TiZr2N2 [C2/m] by r2SCAN → bulk modulus 203 GPa
Re2Cr5 [I4/mmm] by PET-OMat-S (machine-learned potential) → bulk modulus 254 GPa